DFT results

Formula  Symmetry  Functional  Result
hexagonal Ta2SnB  P6_3/mmc  DFT (r2SCAN)  Fermi-level DOS including spin-orbit effects 0.55 per eV per atom
orthorhombic TiTa5  Cmmm  DFT (r2SCAN)  Fermi-level DOS including spin-orbit effects 1.35 per eV per atom; cohesive energy with SOC 7.00 eV/atom
tetragonal Li4PaS5  I4/m  DFT (r2SCAN)  Fermi-level DOS including spin-orbit effects 0.44 per eV per atom
tetragonal Sc2FeIr5B2  P4/mbm  DFT (r2SCAN)  Fermi-level DOS including spin-orbit effects 0.25 per eV per atom; cohesive energy with SOC 6.49 eV/atom
HfMoCu  P4/nmm  DFT (r2SCAN)  Fermi-level DOS including spin-orbit effects 0.43 per eV per atom
tetragonal MnPt5Zn4  P4/mmm  DFT (r2SCAN)  Fermi-level DOS including spin-orbit effects 0.25 per eV per atom; cohesive energy with SOC 4.11 eV/atom
tetragonal Nb3WMo4  P4/mmm  DFT (r2SCAN)  Fermi-level DOS including spin-orbit effects 0.53 per eV per atom
Pu2BrF4  R-3m  DFT (r2SCAN)  Fermi-level DOS including spin-orbit effects 1.26 per eV per atom
orthorhombic Dy3Tl5  Cmcm  DFT (r2SCAN)  Fermi-level DOS including spin-orbit effects 0.47 per eV per atom
Sc8SnSb5  I-4  DFT (r2SCAN)  Fermi-level DOS including spin-orbit effects 0.46 per eV per atom
CaAu6Ga3  P1  DFT (r2SCAN)  Fermi-level DOS including spin-orbit effects 0.31 per eV per atom
cubic EuRuSn3  Pm-3n  DFT (r2SCAN)  Fermi-level DOS including spin-orbit effects 0.54 per eV per atom
tetragonal HfPd9Sb2  P4/mmm  DFT (r2SCAN)  Fermi-level DOS including spin-orbit effects 0.49 per eV per atom
monoclinic Cr2Pd5Pt5  C2/m  DFT (r2SCAN)  Fermi-level DOS including spin-orbit effects 1.22 per eV per atom
Li3Zn2Sn4  P63/mmc  DFT (r2SCAN)  Fermi-level DOS including spin-orbit effects 0.20 per eV per atom
cubic Ni5AuSe8  F-43m  DFT (r2SCAN)  Fermi-level DOS including spin-orbit effects 0.55 per eV per atom
Gd4TiO4Te4  C2/m  DFT (r2SCAN)  Fermi-level DOS including spin-orbit effects 0.08 per eV per atom
rhombohedral Y2SnP  R-3m  r²SCAN+rVV10  Fermi-level DOS including spin-orbit effects 0.32 per eV per atom
La3BiSb2  Immm  r²SCAN+rVV10  Fermi-level DOS including spin-orbit effects 0.12 per eV per atom
ZrNbAu2Ge4  P4mm  DFT (r2SCAN)  Fermi-level DOS including spin-orbit effects 0.25 per eV per atom
hexagonal YPt3  P6_3/mmc  DFT (r2SCAN)  Fermi-level DOS including spin-orbit effects 0.85 per eV per atom; cohesive energy with SOC 5.87 eV/atom
orthorhombic RbHg2  Imma  DFT (r2SCAN)  Fermi-level DOS including spin-orbit effects 0.56 per eV per atom
tetragonal Y5Ir4Pd  P4/mmm  DFT (r2SCAN)  Fermi-level DOS including spin-orbit effects 0.35 per eV per atom
cubic Ba6Bi2NF  Fm-3m  r²SCAN+rVV10  Fermi-level DOS including spin-orbit effects 0.58 per eV per atom